{"formula": "NaHfO₅P", "sg": "C2/c", "xc": "r2SCAN", "DOS effective mass md* of the conduction band [m_0]": 1.2, "Nc at 300 K [cm⁻³]": 3.3e+19, "energy offset of the second conduction band from the first [eV]": 0.25, "hole effective mass mp* [m_0]": 0.93, "hole DOS mass mdh [m_0]": 9.0, "effective density of states in the valence band at 300 K [cm⁻³]": 6.8e+20}
{"formula": "SnY₄PSe₂", "sg": "P2/m", "xc": "r²SCAN+rVV10", "Re εr at 633 nm wavelength": 5.1, "ε2 at 633 nm": 8.0}
{"formula": "Ta₂InF₁₁", "sg": "Ibam", "xc": "r2SCAN", "remark": "has imaginary modes", "clamped-ion dielectric permittivity ε(∞)": 2.34, "real part of the refractive index": 1.53, "double refraction": 0.036, "reflectivity below the band gap": 0.044, "clamped-ion polarisability [Å³ per formula unit]": 18.8, "largest ωLO among the polar modes [cm⁻¹]": 700}
{"formula": "I-42d ZnSnAs2(101) on I-42d CuInSe2(101), fit 2", "xc": "r²SCAN+rVV10 with HSE06 band edges", "remark": "this method missed its lab check", "valence band offset ΔEv (positive if lower in the substrate) [eV]": 0.45, "conduction band offset ΔEc (positive if lower in the substrate) [eV]": 0.35}
{"formula": "InZnTiNb", "sg": "P4mm", "xc": "PBEsol", "mean atomic volume [Å3/atom]": 16.9}
{"formula": "La₅Sb₃Br", "sg": "P6₃/mcm", "xc": "v2-sregTM", "D(E) averaged from about 0.4 eV below to about 0.4 eV above EF [states/eV per atom]": 0.758}
{"formula": "Y2SnI2", "sg": "R-3m", "case": "scheme: MBD-FI, parts: layers", "xc": "HSE06+TS (on r²SCAN+rVV10's structures)", "exfoliation energy per unit area (HSE06+TS-vdW) [meV/Å²]": 19.8}
{"formula": "CsCl-type NdHg(111) on top of hexagonal Ru(101̄1), fit 2", "xc": "r²SCAN+rVV10", "work per unit area to separate the interface into two free surfaces [J/m²]": 3.35, "shortest distance across the interface [angstrom]": 2.51, "V_CPD [eV]": -2.35}
{"formula": "Sc₃SiN", "sg": "P4/mbm", "xc": "r2SCAN", "ωp [eV]": 3.04, "Fermi velocity vF (rms) [×10⁵ m/s]": 3.08, "ρλ [×10⁻¹⁶ Ω m²]": 17.8, "lowest free-carrier plasma energy [eV]": 2.98, "maximum plasma energy ħω_p [eV]": 3.14, "product of resistivity and electron mean free path along the most favourable axis [×10⁻¹⁶ Ω m²]": 15.3}
{"formula": "Ni3Si on AlN(000-1)", "xc": "r²SCAN with HSE06 band edges", "remark": "this method failed its lab check", "ΦBn [eV]": 2.10, "ΦBp [eV]": 3.51}
{"formula": "CmHAt₂", "sg": "P6₃/mmc", "xc": "HSE06", "computed E_gap [eV]": 3.35}
{"formula": "V₂Ru₂Ba₆Na₂O₁₇", "sg": "P6₃/mmc", "xc": "r²SCAN shifted to the HSE06 gap", "static refractive index n(0)": 2.05, "clamped-ion dielectric permittivity ε(∞)": 4.22, "n(589 nm)": 2.14, "long-wavelength Δn": 0.072, "Δn(589 nm)": 0.103, "νd": 13}
{"formula": "Cu₂Ni₃Co₃", "sg": "Pmn2₁", "case": "superlattice with 2/2 periodicity", "xc": "EAM (force field)", "B0 [GPa]": 161}
{"formula": "Sc2FeC2", "sg": "C2/m", "xc": "r2SCAN", "B0 [GPa]": 122}
{"formula": "Nb₂Ca₂O₇ (1 1 0) surface", "sg": "Cmc2₁", "case": "O-terminated, with Nb and O beneath", "xc": "r2SCAN", "mean in-plane tensile surface stress [N/m]": 1.3}
{"formula": "La2MgSnO6", "sg": "R-3", "xc": "r2SCAN", "bulk modulus under hydrostatic loading [GPa]": 149}
{"formula": "InCo₂U₂", "sg": "P4/mbm", "xc": "r2SCAN", "mean atoms-in-molecules (AIM) basin volume for U [Å^3]": 20.6, "mean atoms-in-molecules (AIM) basin volume for Co [Å^3]": 15.6, "mean atoms-in-molecules (AIM) basin volume for In [Å^3]": 21.3}
{"formula": "RuFeNb₂As₂", "sg": "Pm", "xc": "r2SCAN", "hole mass 19° off the bc-plane normal [m_0]": 0.80, "hole eff. mass (b direction) [m_0]": 0.89, "valence-band hole effective mass at an angle of 19° to c [m_0]": 1.0}
{"formula": "ferberite (WFeO₄)", "sg": "P2/c", "case": "start: r²SCAN", "xc": "G₀W₀@r²SCAN", "Eg (G0W0/r2SCAN) [eV]": 1.15, "smallest same-spin direct gap from G0W0 on top of r²SCAN [eV]": 1.17, "energy separation between spin-up and spin-down conduction band edges from one-shot GW on r2SCAN [eV]": 0.00, "exchange splitting of the valence band maximum from G₀W₀ on top of r²SCAN [eV]": 0.00}
{"formula": "C₅H₈Te₃", "sg": "C2/c", "xc": "LDA", "computed E_gap [eV]": 0.94}
{"formula": "YLa₃Rb₄S₈", "sg": "R3̄m", "xc": "r²SCAN+rVV10", "average Rb Bader charge [e]": 0.80, "average La Bader charge [e]": 1.92, "average Y Bader charge [e]": 2.05, "average S Bader charge [e]": -1.38}
{"formula": "Na2Pd3O7", "sg": "P-1", "xc": "r2SCAN", "convex hull distance ΔE_hull [meV per atom]": 0.0, "cohesive energy (E_coh) [eV atom⁻¹]": 3.74, "crystal density [g/cm^3]": 5.17}
{"formula": "CoK₅SeO₂", "sg": "P4/mmm", "xc": "MACE-MPA-0 (machine-learned potential)", "elastic tensor component C44 [GPa]": 4.18, "VRH Poisson's ratio": 0.314, "polycrystalline longitudinal sound velocity [km/s]": 3.611, "polycrystalline transverse sound velocity [km/s]": 1.881, "θD from elastic constants [K]": 206.7}
{"formula": "CrPdO₄", "sg": "Cmmm", "xc": "r2SCAN", "single-crystal elastic constant C11 [GPa]": 511, "single-crystal elastic constant C12 [GPa]": 39.2, "single-crystal elastic constant C13 [GPa]": 153, "single-crystal elastic constant C22 [GPa]": 489, "single-crystal elastic constant C23 [GPa]": 202, "single-crystal elastic constant C33 [GPa]": 466}
{"formula": "TaZrTe₄", "sg": "P3̄m1", "xc": "r²SCAN+rVV10", "imaginary part of the interband dielectric function at 3 eV": 6.7, "imaginary part of the interband dielectric function at 5 eV": 11}
{"formula": "CrZrTi", "sg": "Imma", "xc": "PBEsol", "ΔEf [eV atom⁻¹]": 0.06}
{"formula": "BaPuAs₂O₈", "sg": "C2/m", "xc": "r²SCAN shifted to the HSE06 gap", "E_onset (direct absorption, α = 1/μm) [eV]": 3.75, "computed E_onset − Eg [eV]": 0.49, "E_onset (direct absorption, α = 10/μm) [eV]": 5.48, "589 nm absorption coefficient due to k-conserving transitions [per μm]": 0.00, "photovoltaic efficiency limit of a 0.5 μm film from direct optical transitions [%]": 0.7}
{"formula": "Au₅Sc", "sg": "P4/mmm", "xc": "PBEsol", "ΔEf [eV atom⁻¹]": -0.40}
{"formula": "K3Ag2F7", "sg": "Ccce", "xc": "r2SCAN", "D(E) averaged from about 0.4 eV below to about 0.4 eV above EF [states/eV per atom]": 0.256}
{"formula": "zircon-type ZrSiO₄(100) on top of 4H-CdBr₂(0001) [4H polytype]", "xc": "r²SCAN+rVV10", "work per unit area to separate the interface into two free surfaces [J/m²]": 0.26, "shortest distance across the interface [angstrom]": 3.18, "interface dipole potential [eV]": 0.11}
{"formula": "Ti2NbTe", "sg": "P4/mmm", "xc": "r2SCAN", "shear elastic modulus [GPa]": 68.6, "Young's modulus (Y) [GPa]": 176, "Poisson's ratio ν": 0.28, "crystal density [g/cm^3]": 7.19, "bulk modulus under hydrostatic loading [GPa]": 133, "universal anisotropy index A^U": 0.24}
{"formula": "Lu₄Sr₃O₉", "sg": "R32", "xc": "HSE06", "computed E_gap [eV]": 4.75}